First-principles data

Q: What does r2SCAN give for Ca₃Ta₂Nb₄O₁₂ in #26?
A: The magnetic moment per formula unit is 0.00 μB.

Q: What does r2SCAN+rVV10 give for SrPbCl₄ in #31?
A: The total spin moment is 0.00 μB per formula unit.

Q: What does WC give for PbMnZnF₆ in #149 (remark: another spin order may be lower)?
A: The total spin moment is 5.00 μB/formula unit.

Q: What does mTASK give for GdTiO₃ in #194 (remark: doubtful; another spin order may be lower)?
A: The magnetic moment is 6.0 μB per formula unit.

Task: estimate the PBEsol result for IrPt₂Fe in #47 (remark: not the ground state).
Answer: total magnetic moment 3.14 μB per formula unit

Q: What does optB88-vdW+U+SOC give for Ba₂UCu₂S₅ in #12?
A: The net moment is 1.62 μB/formula unit.

Task: estimate the HSE06+D3 result for cesium monoantimonide in #63.
Answer: total magnetic moment 0.00 μB per formula unit

Task: estimate the PBEsol result for MnFeCo₃Pd₃ in #99 (remark: another spin order may be lower).
Answer: net moment 11.98 μB per formula unit

Task: estimate the r2SCAN+rVV10 result for Nd₅CuTe₄ in #87 (remark: 4f moments left out).
Answer: magnetic moment 0.00 μB/formula unit

Q: What does r2SCAN give for CuFe₃S₅ in #4?
A: The total magnetic moment is 0.00 μB/formula unit.

Task: estimate the r2SCAN result for SmThN₂Br in #10 (remark: 4f moments left out).
Answer: net moment per formula unit 0.00 μB

Task: estimate the r2SCAN result for Cu2HgO4 in P21/c.
Answer: magnetic moment per formula unit 0.00 μB

Task: estimate the r2SCAN result for VMnFe4 in F-43m (remark: doubtful; another spin order may be lower).
Answer: magnetic moment per formula unit 11.49 μB

Task: estimate the r2SCAN+rVV10 result for NaSbP2S6 in P21.
Answer: total magnetic moment 0.00 μB per formula unit

Q: What does PBE give for Mo₃Si₄N₉ in #187?
A: The net moment is 0.00 μB per formula unit.

Task: estimate the PBE result for RuCo in #8.
Answer: total spin moment 0.46 μB per formula unit